We ran r²SCAN + spin-orbit coupling on Ag1 Cu1 Ge1 Hg1 S4 (I-4, tetragonal) (remark: The undoped crystal's own electrons and holes change the coefficient by 10 μV/K or more up to 10¹⁸ per cm³ at 300 K, up to 10¹⁹ at 600 K and up to 10²⁰ at 900 K, and the second set's often at heavier doping and lower temperature too. Those values, of which some even have their sign reversed, hang on the gap, and on giving electrons and holes the same relaxation time. r2SCAN usually makes a gap too narrow. HSE06 gives these bands a gap of 1.03 eV) and found that its undoped conductivity σ along lattice vector a divided by scattering time τ at 300 K is 0.011 ×10¹⁸ per Ω m s, its undoped conductivity σ along lattice vector a divided by scattering time τ at 600 K is 0.36 ×10¹⁸ per Ω m s, its undoped conductivity σ along lattice vector a divided by scattering time τ at 900 K is 1.4 ×10¹⁸ per Ω m s, its σcc/τ at zero doping and T = 300 K is 0.0091 ×10¹⁸ per Ω m s, its σcc/τ at zero doping and T = 600 K is 0.32 ×10¹⁸ per Ω m s and its σcc/τ at zero doping and T = 900 K is 1.2 ×10¹⁸ per Ω m s.
When the La-Au compound La₄Au (I4/mmm, tetragonal) is calculated with r2SCAN meta-GGA (remark: metallic, and in good metals electrons carry most of the heat), the ratio of bulk to shear moduli (K/G) is 1.90, the compressional wave velocity is 2.91 km/s, the vt is 1.62 km/s, the average sound velocity is 1.80 km/s, the characteristic Debye temperature Θ is 166 K and the κph,min is 0.33 W m⁻¹ K⁻¹. In experiments on La4Au (amorphous, metallic glass), the Debye temperature is 96 K.
When vanadium(V) fluoride (Pnma, orthorhombic) is calculated with r²SCAN+rVV10, the electron effective mass for density of states calculations is 8.4 m_e, the effective density of states at the conduction band edge at 300 K is 6.1e+20 cm⁻³, the splitting between the lowest and second-lowest conduction bands is 0.00 eV, the effective hole mass is 29 m_e, the hole DOS effective mass is 28 m_e and the effective valence band density of states (300 K) is 3.7e+21 cm⁻³.
When copper(I) dicyanamide (Pnma, orthorhombic) (pressure: 4 GPa) is calculated with GGA-PBEsol (remark: doubtful), the electron effective mass is 0.77 m_e.
We ran r2SCAN meta-GGA on the erbium nickel gallium sulfide Er₃NiGaS₇ (P6₃, hexagonal) (remark: without LO-TO splitting) and found that its highest phonon wavenumber at q = 0 (without LO–TO splitting) is 397 cm^-1.
When LaYSi (P4/nmm) is calculated with r2SCAN meta-GGA, the V/N is 28 Å^3/atom.
We ran PBEsol+DMFT on the Ta-Ru-In compound TaRu₂In (P4/mmm, tetragonal) and found that its largest long-lived d-shell local moment in the paramagnetic state is 0.075 μB, its largest instantaneous d-shell magnetic moment is 1.470 μB and its mass enhancement m*/m is 1.169.
When CaYSe2 (P4/mmm) is calculated with r2SCAN meta-GGA, the V/N is 25 Å^3/atom.
When the (100) surface of CaAlSiN3 (P21) (9.8 Å film) is calculated with GGA-PBEsol, the calculated direct gap Eg,dir is 2.545 eV. In experiments on bulk CaAlSiN3 (Cmc21), the optical gap is 5.3 eV (powder, absorption edge, approximate, diffuse reflection).
When C16H12Cl2O2 (P-1) is calculated with r²SCAN+rVV10, the electron effective mass is 14.00 m_e.
When YNiSb (F-43m) is calculated with r2SCAN meta-GGA, the ΔHf is -1.0 eV atom⁻¹.
When the potassium lithium lead oxide KLi₃PbO₄ (P-1, triclinic) is calculated with r2SCAN meta-GGA, the electron occupation of the 2p subshell per oxygen atom is 5.2 and the band center ε_2p − E_VBM of occupied O states is -1.22 eV.
When N1 O2 Pa1 Sr1 (I4/mcm, tetragonal) is calculated with r2SCAN meta-GGA, the electron effective mass for density of states calculations is 7.5 m_e, the effective density of states at the conduction band edge at 300 K is 5.1e+20 cm⁻³, the splitting between the lowest and second-lowest conduction bands is 0.06 eV, the effective hole mass is 0.95 m_e, the hole DOS effective mass is 1.7 m_e and the effective valence band density of states (300 K) is 5.6e+19 cm⁻³.
When ximengite (bismuth orthophosphate) is calculated with r2SCAN meta-GGA, the ab-plane hole mass is 3.8 m_e and the c-axis hole mass mh,c is 3.8 m_e.
When MgZr6O12 (R-3) is calculated with r²SCAN+rVV10, the min ω_opt(Γ) is -98 cm^-1 and the ω_max(Γ) without LO-TO splitting is 633 cm^-1.
We ran HSE06 + spin-orbit coupling on defect chalcopyrite cadmium gallium telluride and found that its Seebeck coefficient Sa of the undoped material at 900 K is -350 uV/K and its intrinsic c-axis thermopower at 900 K is -208 uV/K.
We ran r2SCAN meta-GGA on the calcium zirconium phosphide CaZrP (P4/nmm, tetragonal) and found that its electric field gradient Vzz at Ca is -2.57 ×10²¹ V/m², its asymmetry parameter η of the Ca EFG tensor is 0.00, its Ca quadrupolar coupling constant CQ (absolute value) is 2.53 MHz, its highest zero-field quadrupole resonance frequency of the Ca nuclei is 0.543 MHz, its electric field gradient Vzz at Zr is 1.68 ×10²¹ V/m² and its asymmetry parameter η of the Zr EFG tensor is 0.00.
When Cmc21 MoP2(010) on P63mc ZnO(10-10) is calculated with r²SCAN+rVV10, the minimum distance across the interface d_min is 1.67 angstrom and the interface dipole potential step ΔV is 0.57 eV.
When the samarium holmium chloride SmHoCl₃ (C2/m, monoclinic) is calculated with r²SCAN+rVV10, the dNN(Ho–Cl) is 2.72 angstrom and the dNN(Sm–Cl) is 2.74 angstrom.
When BaSr3O4 (Pm-3m) (+2% biaxial strain in the (001) plane) is calculated with r2SCAN meta-GGA, the V/N is 19 Å^3/atom.
When the Cd-Pd-Au compound CdPdAu₆ (I4/mmm, tetragonal) is calculated with GGA-PBEsol, the lowest ω_opt(Γ) (< 0 if imaginary) is 56.71 cm^-1.
We ran r²SCAN with HSE06 band edges on a Geᵢ center in olivine magnesium orthogermanate (in the growth regime where the defect forms most readily) and found that its formation energy for EF in the middle of the band gap is 3.20 eV.
We ran r²SCAN+rVV10 on I1 Pb1 Te1 Tl1 (R3m, rhombohedral) and found that its calculated lowest direct energy gap with spin–orbit effects is 0.71 eV.
We ran r²SCAN+rVV10 on Cl2 Cs6 S1 (Pnnm, orthorhombic) and found that its electron occupation of the 5p subshell per cesium atom is 6.0, its band center ε_5p − EF of occupied Cs states is -10.80 eV, its electron occupation of the 3p subshell per sulfur atom is 5.5, its band center ε_3p − EF of occupied S states is -2.37 eV, its electron occupation of the 3p subshell per chlorine atom is 5.8 and its band center ε_3p − EF of occupied Cl states is -5.18 eV.
We ran GAM on the sodium silver bromide Na₂Ag₃Br₅ (C2/m, monoclinic) and found that its calculated bandgap is 1.8 eV.
When P-4m2 AlInAs2(112) [zincblende (110)] on I23 Bi12GeO20(110) is calculated with r²SCAN+rVV10, the ideal work of separation is 0.76 J/m2, the minimum distance across the interface d_min is 1.76 angstrom and the interface dipole potential step ΔV is 1.29 eV.
When amorphous Zn74Si14In12 oxide is calculated with r²SCAN+rVV10 (remark: a learned potential made the glass), the Born effective charge averaged over In atoms is 3.12 e, the Born effective charge averaged over O atoms is -1.97 e, the Born effective charge averaged over Si atoms is 3.21 e and the Born effective charge averaged over Zn atoms is 2.09 e.
When B2 Ga2 P3 Sb1 (R3m, rhombohedral) is calculated with r2SCAN meta-GGA, the ΔHf is -0.2 eV atom⁻¹.
When Fd-3m PrMg2(110) on F-43m CdSe(110) is calculated with r²SCAN+rVV10 with HSE06 band edges (remark: this method failed a lab check: a barrier's change between two metals on one substrate; 4f levels left out), the Ec − EF at the interface is -0.328 eV and the EF − Ev at the interface is 1.72 eV.
We ran HSE06 hybrid DFT on As1 Na2 S4 Sc1 (P2/m, monoclinic) and found that its calculated direct gap Eg,dir is 2.430 eV, its hole conductivity effective mass (directional harmonic mean) is 0.435 m_e, its polycrystalline shear modulus in the Voigt-Reuss-Hill approximation is 36.41 GPa, its Young's modulus (Voigt–Reuss–Hill average) is 89.52 GPa, its Hill-averaged Poisson ratio is 0.229 and its isotropic aggregate VP is 5.839 km/s.
We ran r2SCAN meta-GGA on the Pd-Zn compound Pd₂Zn (P-3m1, trigonal) and found that its partial DOS of Pd 4d states at EF per eV and Pd atom is 0.22 and its partial DOS of Zn 3d states at EF per eV and Zn atom is 0.006.
We ran r²SCAN+DMFT at 600 K with a fixed double counting on the vanadium palladium arsenide VPdAs (P-62m, hexagonal) (double counting: fixed, bands: r2scan, kelvin: 600) and found that its magnetic-ion character at the poorer band edge in DMFT, set to 0 if gapless or if a wide band determines the gap is 0.00 %.